Computed values

DFT (r2SCAN) gives orthorhombic CsNaAc2O4 (Cmcm, no. 63) an electronic band gap at the r2SCAN level without SOC of 3.51 eV. DFT (r2SCAN) gives C9H27Si3Sn (R32) an electronic band gap at the r2SCAN level without SOC of 4.10 eV. DFT (r2SCAN) predicts that orthorhombic KAg2ZnF5 (Immm, no. 71) has an electronic band gap at the r2SCAN level without SOC of 1.90 eV. DFT (r2SCAN) gives orthorhombic FeTeS (Pmn21, no. 31) an electronic band gap at the r2SCAN level without SOC of 0.74 eV. DFT (r2SCAN) predicts that orthorhombic Rb2Mg5P4 (Cmcm, no. 63) has an electronic band gap at the r2SCAN level without SOC of 2.56 eV. DFT (r2SCAN) predicts that triclinic SrHgCl6 (P-1, no. 2) has an electronic band gap at the r2SCAN level without SOC of 2.33 eV. DFT (r2SCAN) predicts that rhombohedral CsLaSeS (R3m, no. 160) has an electronic band gap at the r2SCAN level without SOC of 2.60 eV. DFT (r2SCAN) gives monoclinic LiAgCl4 (C2/c, no. 15) an electronic band gap at the r2SCAN level without SOC of 0.86 eV.